DFT results

According to PBE, Pa2U (P63/mmc) has a computed bandgap of 0.00 eV.
At the HSE06 level, InCdBr$_{3}$ (Pnma) shows a computed bandgap of 3.05 eV.
According to PBE, C15 Laves phase V$_{2}$Ta (at 4 GPa) has a computed bandgap of 0.00 eV. Experiment gives V2Ta (C-15, Fd-3m) at ambient pressure a band gap of 0 eV (a metal, no gap).
According to HSE06, CdTl$_{2}$GeSe$_{4}$ (I-42m) has a computed bandgap of 1.24 eV. When it is measured, the band gap is 1.71 eV (tetragonal).